Ba₂B₂O₅ (barium pyroborate) in P2₁/c by derived from r2SCAN and from diffusion Monte Carlo on cohesion (with LDA's fixed nodes) -> volumetric cohesive energy E_coh/V calculated with diffusion QMC 0.397 eV/Å³